With GGA-PBEsol, we obtain for CoPSiO [Pmc21] a D(E) averaged from about 0.2 eV below to about 0.2 eV above EF of 0.652 states/eV per atom, a spin polarization near EF of -73.37 % and a largest local magnetic moment (spin contribution) of 1.424 Bohr magnetons.

With r²SCAN+rVV10 shifted to the HSE06 gap, we obtain for NaGaSeS [I2_12_12_1] a refractive index n along [100] at λ = 589 nm of 2.32, a b-axis refractive index at 589 nm of 2.33 and a refractive index for 589 nm light polarised parallel to the c-axis of 2.26.

Calculations on GeSnS3Te [P3m1] (-1.5% (0001) biaxial strain) with LDA yield a lowest optical-branch frequency at the BZ center (negative for an imaginary mode) of 25.02 cm⁻¹.

With sX-LDA, we obtain for CaAlAsO (11-20) [P6_3mc] (9.7 Å thick) a valence band maximum below the vacuum level of 5.1 eV.

Calculations on YCuTe2 [P-42_1m] with r²SCAN+rVV10 yield an occupied Te 5p band center relative to the valence band maximum of -2.76 eV.

With r²SCAN, we obtain for Mg7InSn2 [I4/mmm] an imaginary dielectric function ε2 (interband only) at 0.5 eV of 17, an imaginary dielectric function ε2 (interband only) at 0.75 eV of 16, an imaginary dielectric function ε2 (interband only) at 1 eV of 16, an imaginary dielectric function ε2 (interband only) at 1.25 eV of 19, an imaginary dielectric function ε2 (interband only) at 1.5 eV of 27 and an imaginary dielectric function ε2 (interband only) at 2 eV of 39.

With HSE, we obtain for C7H7BrN2O [P-1] a computed VBM–CBM gap of 3.5 eV.

With r²SCAN+rVV10, we obtain for Ag2ZnSiTe4 [I-4] a lattice contribution to the thermal conductivity along a at room temperature (Boltzmann transport, r2SCAN functional) of 1.04 W/mK, a b-axis lattice thermal conductivity at room temperature from the Boltzmann transport equation with r2SCAN of 1.04 W/mK, a lattice thermal conductivity κL in the c direction at room temperature from the phonon BTE with the r2SCAN functional of 0.96 W/mK, a phonon MFP at 50% of cumulative κL at room temperature from the Boltzmann transport equation with r2SCAN of 33.1 nm, a Tr(κL)/3 of the isotopically pure material at room temperature (BTE, r2SCAN functional) of 1.02 W/mK and a fractional four-phonon contribution to the inverse lifetime of heat-carrying phonons at room temperature from Boltzmann transport theory at the r2SCAN level of 25.8 %.

With MS1, we obtain for an atomically thin sheet of Hf3Zr2Se10 an EA of 5.0 eV.

With r²SCAN, we obtain for K2Pt(CN)4Br2 [P21/c] a stiffness coefficient c46 of -0.4 GPa.

Calculations on BaZrSb2O8 [P-3m1] (with the lattice vectors of BaZrP2O8) with r²SCAN yield a lowest optical-branch frequency at the BZ center (negative for an imaginary mode) of -212.9 cm⁻¹.

Calculations on RaIr2As2 [I4/mmm] with r²SCAN yield a volume of 22 Å³ per atom.

With r²SCAN+rVV10 with HSE06 band edges, we obtain for a fluorine atom occupying a selenium lattice site (FSe) in Ba2SeS [R-3m] (in the growth regime where the defect forms most readily) (remark: further charges may be stable) an E_form at the VBM (q = +1) of -2.05 eV and an E_form at the VBM (q = 0) of 0.81 eV.

Calculations on Cu2Sc2O5 [Pna2_1] with r²SCAN yield a stiffness coefficient c11 of 276 GPa, a stiffness coefficient c12 of 85.4 GPa, a stiffness coefficient c13 of 124 GPa, a stiffness coefficient c22 of 241 GPa, a stiffness coefficient c23 of 97.4 GPa and a stiffness coefficient c33 of 283 GPa.

With DD-RSH-CAM, we obtain for MgY4Se7 [Cm] (uniaxial strain ε = +2% along [010]) a computed direct band gap of 2.254 eV.

With r²SCAN and r²SCAN+rVV10, we obtain for γ-Sr2GeSe4 a frequency of the highest polar LO mode of 293 cm⁻¹.

With r²SCAN, we obtain for Ca2NiIr3Ge4 [P-4m2] a stiffness coefficient c11 of 158 GPa, a stiffness coefficient c12 of 106 GPa, a stiffness coefficient c13 of 127 GPa, a stiffness coefficient c33 of 181 GPa, a stiffness coefficient c44 of 45.1 GPa and a stiffness coefficient c66 of 25.7 GPa.

With r²SCAN, we obtain for Ni2Pd3 [I4/mmm] (remark: the magnetic order is undecided) a max. atomic moment of 0.90 Bohr magnetons, a saturation magnetisation μ_0M_s of 0.39 T, an absolute spin polarisation at the Fermi level of 52 % and a ferromagnetic stabilization energy relative to the lowest competing magnetic order of 3 meV per magnetic atom.

With HSE06 with spin–orbit coupling, we obtain for negative charge carriers (e⁻) in AgAsO3 [C2/m] a Seebeck coefficient S at room temperature and doping concentration 1e+18 cm⁻³ of -343 uV/K, a Seebeck coefficient S at room temperature and doping concentration 1e+19 cm⁻³ of -159 uV/K and a Seebeck coefficient S at room temperature and doping concentration 1e+20 cm⁻³ of -44 uV/K.

Calculations on Ga2SiAs [P-4m2] with r²SCAN yield a modulus of rigidity of 27 GPa and a Young's modulus of 72 GPa.

With r²SCAN shifted to the HSE06 gap, we obtain for Ga2TaSbO8 [Cmmm] a refractive index n (λ → ∞) of 2.02, an optical permittivity ε_opt of 4.09, a RI at 589 nm of 2.06, a zero-frequency electronic birefringence Δn(0) of 0.150, a Δn(589 nm) of 0.160 and an Abbe value of 35.

With r²SCAN, we obtain for Sn2SiGe2 [R3m] (at 2 GPa) a lattice constant a of 4.184 angstrom, a lattice parameter c of 51.71 angstrom, a mass density of 5.219 g/cm^3, a mean nearest-neighbour distance of 2.516 angstrom, a d_min(Sn–first shell) of 2.558 angstrom and a first-shell Sn bond distance (max.) of 2.780 angstrom.

With HSE06 with spin–orbit coupling, we obtain for Sn3TeSeS [P2_1/m] a thermopower of the undoped material at room temperature assuming DOS-proportional scattering of -654 uV/K, a thermopower of the undoped material at 600 K assuming DOS-proportional scattering of -426 uV/K and a thermopower of the undoped material at 900 K assuming DOS-proportional scattering of -311 uV/K.

With r²SCAN with spin–orbit coupling, we obtain for negative charge carriers (e⁻) in Cs2Pt3S4 [Fmmm] a Seebeck coefficient S at T = 600 K and doping concentration 1e+18 cm⁻³ of -751 uV/K, a Seebeck coefficient S at T = 600 K and doping concentration 1e+19 cm⁻³ of -552 uV/K, a Seebeck coefficient S at T = 600 K and doping concentration 1e+20 cm⁻³ of -354 uV/K and a Seebeck coefficient S at T = 600 K and doping concentration 1e+21 cm⁻³ of -158 uV/K.